Computed values

When Na2 O3 Pt1 in #70 is calculated with r2SCAN, the isochoric specific heat at 298 K is 0.406 J/(g K).
When Fe1 Ga2 S4 in #121 is calculated with r2SCAN, the isochoric specific heat at 298 K is 0.480 J/(g K).
When gamma-Mg2GeO4 is calculated with r2SCAN, the isochoric specific heat at 298 K is 0.664 J/(g K).
When Ba2HfO4 in I4/mmm is calculated with r2SCAN, the isochoric specific heat at 298 K is 0.290 J/(g K).
We ran r2SCAN on LaMnN2 in Pmmn and found that its isochoric specific heat at 298 K is 0.371 J/(g K).
When Mg1 S2 Zn1 in #156 is calculated with r2SCAN, the isochoric specific heat at 298 K is 0.576 J/(g K).
When LaFe2SnO6 in P1 is calculated with r²SCAN+U, the isochoric specific heat at 298 K is 0.428 J/(g K).
We ran r²SCAN+rVV10 on Cd3 Se1 Te2 in #9 and found that its isochoric specific heat at 298 K is 0.217 J/(g K).
We ran r²SCAN+rVV10 on Al1 In7 Sb8 in #216 and found that its isochoric specific heat at 298 K is 0.212 J/(g K).
When Be1 Cd1 Se2 in #33 is calculated with r2SCAN, the isochoric specific heat at 298 K is 0.318 J/(g K).
We ran r2SCAN on I1 O6 Ra1 Tl1 in #149 and found that its isochoric specific heat at 298 K is 0.268 J/(g K).
When S3 Sb2 in #2 is calculated with r²SCAN+rVV10, the isochoric specific heat at 298 K is 0.338 J/(g K).
We ran r²SCAN+rVV10 on ZnC2O4·2H2O in #15 and found that its isochoric specific heat at 298 K is 0.900 J/(g K).
We ran r2SCAN on Ca1 O8 V2 Zr1 in #119 and found that its isochoric specific heat at 298 K is 0.607 J/(g K).
When C2H8Cl2MnN4O2 in #45 is calculated with r²SCAN+rVV10, the isochoric specific heat at 298 K is 0.962 J/(g K).
When LiOsF6 in R-3 is calculated with r2SCAN, the isochoric specific heat at 298 K is 0.515 J/(g K).